Crystal & Space group & Case & Theory & m$_e$* [m₀] \\
\hline
CaAlSiH & P3m1, No. 156 & ε$_{biax}$ = -3% in the (0001) plane & LDA & 0.36 \\
gallium(III) phosphate (GaPO$_4$) & I-4, No. 82 & uniaxially strained by +3.6% along [110] & rSCAN & 0.55 \\